Formula	Space group	Method	Result
Mg4In3Sn2 intermetallic	P-1, triclinic	r²SCAN	single-crystal elastic constant C45 0.1 GPa; single-crystal elastic constant C46 -0.3 GPa; single-crystal elastic constant C56 -1.8 GPa
magnesium rhodium phosphide Mg3Rh7P4	C2/m, monoclinic	r²SCAN	single-crystal elastic constant C44 53.7 GPa; single-crystal elastic constant C55 72.1 GPa; single-crystal elastic constant C66 73.3 GPa; single-crystal elastic constant C15 1.0 GPa; single-crystal elastic constant C25 1.6 GPa; single-crystal elastic constant C35 12.5 GPa
praseodymium rhodium phosphide PrRh2P2	P4/nmm, tetragonal	r²SCAN	single-crystal elastic constant C11 252 GPa; single-crystal elastic constant C12 115 GPa; single-crystal elastic constant C13 126 GPa; single-crystal elastic constant C33 262 GPa; single-crystal elastic constant C44 87.6 GPa; single-crystal elastic constant C66 66.1 GPa
Y2Pd	Pnma	r²SCAN	single-crystal elastic constant C44 21.9 GPa; single-crystal elastic constant C55 13.0 GPa; single-crystal elastic constant C66 26.5 GPa
CuFeO(PO4)	Pnma	r²SCAN+U	single-crystal elastic constant C11 162 GPa; single-crystal elastic constant C12 114 GPa; single-crystal elastic constant C13 118 GPa; single-crystal elastic constant C22 285 GPa; single-crystal elastic constant C23 133 GPa; single-crystal elastic constant C33 250 GPa
C2H10AlB5N2O10	Pc, monoclinic	r²SCAN+rVV10	single-crystal elastic constant C46 1.8 GPa
Ru2SnGe	P4/mmm	r²SCAN	single-crystal elastic constant C11 369 GPa; single-crystal elastic constant C12 106 GPa; single-crystal elastic constant C13 155 GPa; single-crystal elastic constant C33 320 GPa; single-crystal elastic constant C44 29.5 GPa; single-crystal elastic constant C66 42.7 GPa
ZrCu intermetallic	P21/m, monoclinic	r²SCAN	single-crystal elastic constant C46 2.8 GPa
zirconium molybdenum antimonide Zr6MoSb2	P-62m, hexagonal	r²SCAN	single-crystal elastic constant C11 178 GPa; single-crystal elastic constant C12 108 GPa; single-crystal elastic constant C13 79.1 GPa; single-crystal elastic constant C33 159 GPa; single-crystal elastic constant C44 71.9 GPa
Nb6VRu intermetallic	I4/mmm, tetragonal	r²SCAN	single-crystal elastic constant C11 255 GPa; single-crystal elastic constant C12 162 GPa; single-crystal elastic constant C13 134 GPa; single-crystal elastic constant C33 303 GPa; single-crystal elastic constant C44 49.4 GPa; single-crystal elastic constant C66 88.4 GPa
erbium nickel aluminum germanide Er5Ni3Al3Ge4	Pmmn, orthorhombic	r²SCAN	single-crystal elastic constant C44 67.3 GPa; single-crystal elastic constant C55 87.4 GPa; single-crystal elastic constant C66 98.6 GPa
Ca3Si2O7	Ima2	r²SCAN	single-crystal elastic constant C11 134 GPa; single-crystal elastic constant C12 60.8 GPa; single-crystal elastic constant C13 60.7 GPa; single-crystal elastic constant C22 169 GPa; single-crystal elastic constant C23 64.4 GPa; single-crystal elastic constant C33 153 GPa
Sr2Mg3Pt2 intermetallic	C2/m, monoclinic	r²SCAN	single-crystal elastic constant C46 0.2 GPa
barium lanthanum oxide Ba3La4O9	R3, rhombohedral	r²SCAN	single-crystal elastic constant C15 1.3 GPa
titanium niobium boride TiNb4B6	Cmmm, orthorhombic	r²SCAN	single-crystal elastic constant C11 580 GPa; single-crystal elastic constant C12 109 GPa; single-crystal elastic constant C13 148 GPa; single-crystal elastic constant C22 564 GPa; single-crystal elastic constant C23 145 GPa; single-crystal elastic constant C33 490 GPa
Ta6Mo intermetallic	R-3m, rhombohedral	r²SCAN	single-crystal elastic constant C11 303 GPa; single-crystal elastic constant C12 160 GPa; single-crystal elastic constant C13 168 GPa; single-crystal elastic constant C33 298 GPa; single-crystal elastic constant C44 65.6 GPa; single-crystal elastic constant C14 -1.7 GPa
MnV2SbO8	Cmmm, orthorhombic	r²SCAN+U	single-crystal elastic constant C44 38.4 GPa; single-crystal elastic constant C55 121 GPa; single-crystal elastic constant C66 62.5 GPa
Y5ScAl4 intermetallic	P4/mmm, tetragonal	r²SCAN	single-crystal elastic constant C11 88.5 GPa; single-crystal elastic constant C12 44.9 GPa; single-crystal elastic constant C13 51.1 GPa; single-crystal elastic constant C33 78.8 GPa; single-crystal elastic constant C44 65.9 GPa; single-crystal elastic constant C66 60.2 GPa
LaMg9Ga3	C2/m	r²SCAN	single-crystal elastic constant C11 92.7 GPa; single-crystal elastic constant C12 25.1 GPa; single-crystal elastic constant C13 25.0 GPa; single-crystal elastic constant C22 90.8 GPa; single-crystal elastic constant C23 28.0 GPa; single-crystal elastic constant C33 92.0 GPa
mercury cadmium telluride Hg2CdTe3	Cc, monoclinic	r²SCAN+rVV10	single-crystal elastic constant C44 11.5 GPa; single-crystal elastic constant C55 11.5 GPa; single-crystal elastic constant C66 15.6 GPa; single-crystal elastic constant C15 5.7 GPa; single-crystal elastic constant C25 -5.7 GPa; single-crystal elastic constant C35 -0.1 GPa
C3H5BrCuN3S	P21/c, monoclinic	r²SCAN+rVV10	single-crystal elastic constant C11 23.0 GPa; single-crystal elastic constant C12 16.8 GPa; single-crystal elastic constant C13 10.2 GPa; single-crystal elastic constant C22 18.7 GPa; single-crystal elastic constant C23 8.0 GPa; single-crystal elastic constant C33 40.8 GPa
PtGeSi	P21/c, monoclinic	r²SCAN	single-crystal elastic constant C46 -10.7 GPa
SrFe3(PO4)3	Imma, orthorhombic	r²SCAN+U	single-crystal elastic constant C11 212 GPa; single-crystal elastic constant C12 79.3 GPa; single-crystal elastic constant C13 72.3 GPa; single-crystal elastic constant C22 189 GPa; single-crystal elastic constant C23 65.7 GPa; single-crystal elastic constant C33 212 GPa
Ti2Fe4Ga3	P-3m1	r²SCAN	single-crystal elastic constant C11 238 GPa; single-crystal elastic constant C12 79.0 GPa; single-crystal elastic constant C13 46.5 GPa; single-crystal elastic constant C33 296 GPa; single-crystal elastic constant C44 38.1 GPa; single-crystal elastic constant C14 27.9 GPa